Calculated properties

Q: What does r2SCAN+rVV10 give for InYTeSe (R3m)?
A: The volume of the conventional unit cell (hexagonal axes, Z = 3) is 373.1 Å³.